First-principles data

Calculations on InBF<sub>4</sub> (#121) with GGA-PBEsol yield an average electron effective mass of 0.74 m_e.

Calculations on BaCo<sub>2</sub>(PO<sub>4</sub>)<sub>2</sub> (#148) (at 600 K) with r2SCAN+U yield a phonon thermal conductivity in the a direction inside one 100 nm grain of 2.2 W m⁻¹ K⁻¹, a lattice thermal conductivity along the b axis within a single 100 nm grain of 2.2 W m⁻¹ K⁻¹ and a lattice contribution to the thermal conductivity along c within one grain of size 100 nm of 1.1 W m⁻¹ K⁻¹.